cubic ScSb(100) on rhombohedral Sb2TeSe2(0001)
functional: r²SCAN+rVV10
shortest interfacial contact distance: 3.34 Å

AcFeO3 (No. 74)
functional: r²SCAN+U
magnitude of the Fe spin magnetic moment with spin-orbit coupling: 3.92 μ_B

Pd3AgBi (No. 11)
functional: r²SCAN+rVV10
magnetic moment per atom: 0.00 μB per atom

TiPt2S2Se4 (No. 156), pressurized to 4 GPa
functional: r²SCAN+D3(BJ)
softest optical mode frequency at q = 0 (negative if unstable): 37.74 cm-1

LaRh3Si2 (No. 74)
functional: r²SCAN
C_abs/V of a small sphere in water (400–700 nm): 15 μm²/μm³
C_abs/V of a small sphere in water (700–1350 nm): 4.6 μm²/μm³

YClAt2 (R3m), on the lattice of LaClAt2
functional: M11
computed band gap E_g: 7.24 eV

CaMg2PAs (No. 8)
functional: r²SCAN
computed band gap E_g: 1.72 eV

CaCu2O2 (No. 62)
functional: r²SCAN
mean atomic volume: 13.6 Å³ per atom

Gd3GaO (No. 62), temperature: 300
functional: r²SCAN
4ph scattering rate Γ_4ph normalised by the total rate for heat-carrying modes at 300 K (BTE with r2SCAN force constants): 4.5 %
phonon mean free path at which the normalized cumulative κ_L reaches 0.5 (BTE with r2SCAN, T = 300 K): 29.4 nm

KLi2Sc3S6 (C2/m)
functional: HSE
computed minimum direct band gap: 2.87 eV
computed E_g^SOC: 2.66 eV

YCo2Al3 (No. 191)
functional: r²SCAN
main component V_zz of the EFG tensor at Co: -1.74 ×10²¹ V/m²
quadrupole asymmetry parameter for cobalt: 0.16
magnitude of e²qQ/h at the Co site: 17.7 MHz
highest Co NQR frequency: 3.78 MHz

RbBa2BiO5 (No. 71), temp. 300 K
functional: r²SCAN
median mean free path of heat-carrying phonons: 7.4 nm
median velocity of the phonons responsible for heat conduction: 2.2 km/s
median τ of heat-carrying phonons: 3.5 ps

Co3Ga (Pmmn)
functional: r²SCAN
mean atomic volume: 11.4 Å³ per atom

Sr3Ag4Ge2 (No. 12)
functional: r²SCAN
second-order elastic constant C46: 3.1 GPa

Cu0.492Pt0.508 (No. 225), substitutionally disordered alloy
functional: r²SCAN
E_form: -0.12 eV per atom

2H-molybdenum sulfoselenide, conduction electrons
functional: r²SCAN + spin-orbit coupling
remark: The undoped crystal's own electrons and holes change the coefficient by 10 μV/K or more up to 10¹⁸ per cm³ at 900 K, and the second set's often at heavier doping and lower temperature too. Those values hang on the gap, and on giving electrons and holes the same relaxation time. r2SCAN usually makes a gap too narrow. HSE06 gives these bands a gap of 1.35 eV
Seebeck coefficient S at T = 300 K and doping concentration 1e+18 cm⁻³: -595 uV/K
Seebeck coefficient S at T = 300 K and doping concentration 1e+19 cm⁻³: -398 uV/K
Seebeck coefficient S at T = 300 K and doping concentration 1e+20 cm⁻³: -213 uV/K
Seebeck coefficient S at T = 300 K and doping concentration 1e+21 cm⁻³: -88 uV/K

Al6N5As (No. 146), (0001) in-plane biaxial strain of +1%
functional: DD-RSH-CAM
computed lowest direct bandgap: 3.368 eV

HfO2 (Pca21), Y on Hf's site next to interstitial H
functional: HSE
donor level (+/0) above E_v: 0.45 eV
donor ionization energy (+/0): 5.64 eV
transition level (0/2-) above E_v: 4.08 eV
transition level (0/2-) below E_c: 2.01 eV

NiPd2Al3 (No. 123)
functional: r²SCAN
magnitude of e²qQ/h at the Pd site: 19.1 MHz
highest Pd NQR frequency: 5.73 MHz

defect chalcopyrite CdAl2Te4 (No. 82)
functional: r²SCAN+rVV10
bulk elastic modulus: 33 GPa

Ir2Cu2Pd (R-3m)
functional: HSE
softest optical mode frequency at q = 0 (negative if unstable): 54.48 cm-1

HfFeZn2Ag2 (No. 44), 1/1 superlattice
functional: SevenNet-0 (machine-learned potential)
E_form: 0.06 eV per atom

La4Bi2AsTe (No. 10)
functional: r²SCAN+rVV10
mean atomic volume: 33.8 Å³ per atom

MoWSe2Te2 (No. 156)
functional: r²SCAN
remark: doubtful: it includes the strain energy of another functional's geometry
E_form: -0.41 eV per atom

Nb3VRu4 (No. 123)
functional: r²SCAN
unscreened Drude plasma frequency ħω_p: 5.09 eV
minimum unscreened plasma energy over polarizations: 3.49 eV
lowest volume plasmon energy E_p: 10.49 eV
solar-weighted absorptance of an optically thick sample: 36 %
daylight transmission at 10 nm thickness: 12 %
spectral extent of optical hyperbolicity: 0.00 eV

ScPt5B (No. 123)
functional: r²SCAN
real dielectric function ε_1(633 nm): 13
imaginary permittivity ε″ at 633 nm: 23

AgAu6Bi (No. 123)
functional: r²SCAN
4d orbital population per Ag atom (occupied states): 9.9
normalized first moment of the occupied Ag 4d projected density of states about E_F: -4.53 eV
5d orbital population per Au atom (occupied states): 9.8
normalized first moment of the occupied Au 5d projected density of states about E_F: -4.25 eV
6s orbital population per Bi atom (occupied states): 2.0
normalized first moment of the occupied Bi 6s projected density of states about E_F: -11.01 eV

CsHoCdTe3 (No. 63), H at an interstitial site (H_i), at the defect's most favorable μ limit
functional: r²SCAN+rVV10 with HSE06 band edges
remark: further charges may be stable
ΔH_f (E_F = E_VBM + E_g/2): 1.83 eV

trinickel aluminide (No. 139)
functional: HSE
softest optical mode frequency at q = 0 (negative if unstable): 189.3 cm-1

CeCrB4 (No. 55)
functional: r²SCAN
second-order elastic constant C44: 212 GPa
second-order elastic constant C55: 212 GPa
second-order elastic constant C66: 217 GPa

InFeBr6 (P-1)
functional: MS1
remark: doubtful: it includes the strain energy of another functional's geometry
E_form: -0.65 eV per atom

Ti3TaC2N2 (No. 166)
functional: r²SCAN
optical reflectivity R at 450 nm: 28 %
optical reflectivity R at 550 nm: 30 %
optical reflectivity R at 633 nm: 43 %
optical reflectivity R at 650 nm: 47 %